Calculations on monoclinic BaMnSe3 (C2/c) with r2SCAN+rVV10 shifted to the HSE06 gap yield a calculated energy difference ΔE (absorption onset minus band gap) of 0.05 eV, a direct absorption edge (α = 10 μm⁻¹) of 0.98 eV, an α_dir(589 nm) of 48 per μm and a maximum theoretical PV efficiency for a 0.5-micrometer-thick absorber (direct absorption only) of 1.0 %.
With r2SCAN+rVV10 shifted to the HSE06 gap, we obtain for triclinic C13H8Br3NO (P-1) a calculated energy difference ΔE (absorption onset minus band gap) of 0.09 eV, a direct absorption edge (α = 10 μm⁻¹) of 3.00 eV, an α_dir(589 nm) of 0.00 per μm and a maximum theoretical PV efficiency for a 0.5-micrometer-thick absorber (direct absorption only) of 4.9 %.